DFT results

Within r2SCAN+rVV10, C20H12Cl2N2Pd [P-1] is found to have a 2p orbital population per N atom (occupied states) of 3.5, a centre of gravity of the occupied N 2p states with respect to the top of the valence band of -5.59 eV, a 1s orbital population per H atom (occupied states) of 0.7, a centre of gravity of the occupied H 1s states with respect to the top of the valence band of -6.20 eV, a 4d orbital population per Pd atom (occupied states) of 8.7 and a centre of gravity of the occupied Pd 4d states with respect to the top of the valence band of -1.60 eV. C6H8FeKN3O10 [P2/c] was studied in r2SCAN+U+rVV10, where its 2p orbital population per O atom (occupied states) equals 4.8, its centre of gravity of the occupied O 2p states with respect to the top of the valence band equals -4.64 eV, its 2p orbital population per N atom (occupied states) equals 3.4, its centre of gravity of the occupied N 2p states with respect to the top of the valence band equals -5.46 eV, its 1s orbital population per H atom (occupied states) equals 0.4 and its centre of gravity of the occupied H 1s states with respect to the top of the valence band equals -8.39 eV.